DFT results

| compound | symmetry | theory | result |
|---|---|---|---|
| Au3Sr7 | P63mc | r2SCAN | unit cell volume 770.6 Å³; number of atoms in the cell 20 |
| SnMgO2 | Imma | r2SCAN+D3(BJ) | unit cell volume 260.6 Å³; number of formula units Z 4; volume per atom 16.29 Å³ |
| Hg2Mg2Te3I2 | I-4m2 | rev-vdW-DF2 | unit cell volume (Z = 2) 668.3 Å³; volume per atom 37.13 Å³ |
| Bi2VNiO8 | Imm2 | PBE+U | unit cell volume (24 atoms) 302.2 Å³ |
| CaMg2H6 | P-31m | HSE06 | unit cell volume (Z = 1) 107.0 Å³ |
| Rb2PdCl4 | P4/mmm | PET-MAD-S 1.6 (machine-learned potential) | unit cell volume 226.7 Å³; number of formula units Z 1; volume per atom 32.38 Å³ |
| ordered ScSb0.5As0.25P0.25 | P-3m1 | BEEF-vdW | unit cell volume 181.9 Å³; number of atoms in the cell 8 |
| RuLa5Te4 | I4/m | PET-OMAD-S (machine-learned potential) | unit cell volume 629.4 Å³; number of atoms in the cell 20 |
| InCu5 | R32 | PBEsol | unit cell volume (hexagonal axes, Z = 3) 231.3 Å³ |
| Cu4MgP2 | P42/mnm | PBEsol | unit cell volume 186.5 Å³; number of atoms in the cell 14; volume per atom 13.32 Å³ |
| NbWC2 | Imm2 | PBEsol | unit cell volume (Z = 2) 86.22 Å³ |
| Pb2SbNbO6 | P4/mmm | PBEsol | unit cell volume 139.9 Å³; number of formula units Z 1 |
| In2SrI4 | C2/m | SevenNet-0 (machine-learned potential) | unit cell volume (Z = 2) 642.9 Å³; volume per atom 45.92 Å³ |
| Sn3Hg2Ac2 | Cmmm | r2SCAN | unit cell volume 853.2 Å³; number of atoms in the cell 28; volume per atom 30.47 Å³ |
| Sn3Zr2S3Se7 | Cm | rVV10 | unit cell volume 782.6 Å³; number of atoms in the cell 30 |
| Al2Co3Ni3 | P-6m2 | LDA | unit cell volume 84.80 Å³; number of formula units Z 1; volume per atom 10.60 Å³ |
| PuTb2Ca3N6 | C2/m | r2SCAN | unit cell volume 354.0 Å³; number of formula units Z 2 |
| ordered Sr2.5Ca0.5PbO4 | I-42m | r2SCAN | unit cell volume 1089 Å³; number of atoms in the cell 64 |
| In2AgAu | Pmma | PBEsol | unit cell volume 175.3 Å³; number of formula units Z 2 |
| MnZn2Sr2F12 | P-1 | PBE+U | unit cell volume 239.7 Å³; number of atoms in the cell 17 |
| Nb2TaC3 | Immm | PBE | unit cell volume (Z = 2) 135.0 Å³ |
| Tl3SiTe3 | P-1 | r2SCAN+rVV10 | unit cell volume 933.2 Å³; number of atoms in the cell 28; volume per atom 33.33 Å³ |
| LaCrCl2F4 | I4/mmm | HSE06 | unit cell volume (Z = 2) 367.2 Å³ |
| PdF4 | I4/mmm | r2SCAN | unit cell volume (Z = 2) 125.6 Å³ |
| Na2PtO3 | Fddd | r2SCAN | unit cell volume 1067 Å³; number of atoms in the cell 96; volume per atom 11.11 Å³ |
| Li6AsP | P-6m2 | BEEF-vdW | unit cell volume (8 atoms) 121.0 Å³ |
| V2Fe | I4/mmm | LDA | unit cell volume (6 atoms) 68.80 Å³; volume per atom 11.47 Å³ |
| Mg4IrMn | I422 | PBEsol | unit cell volume (Z = 2) 224.0 Å³ |
| GaLiSi2O6 | C2 | r2SCAN | unit cell volume (Z = 4) 662.8 Å³ |
| SnPb2SrTe4 | P4/mmm | HSE06 | unit cell volume 278.6 Å³; number of atoms in the cell 8; volume per atom 34.82 Å³ |
| In4BP3As2 | Imm2 | PBEsol | unit cell volume (Z = 2) 459.8 Å³ |
| C6H11I3N2O | P21/c | LDA | unit cell volume 1158 Å³; number of formula units Z 4; volume per atom 12.59 Å³ |